r²SCAN predicts that Y2Al3Si2 (C2/m) has a total magnetic moment of 0.00 μB per formula unit. r²SCAN predicts that NiAu2Tl3Bi3 (P-62m) has a net moment of 0.00 μB/formula unit. HSE gives CdGaAlSe4 (I-4) a total magnetic moment of 0.00 μB per formula unit. r2SCAN+rVV10 gives Rb2PtC2 (P-3m1) a magnetic moment per formula unit of 0.00 μB.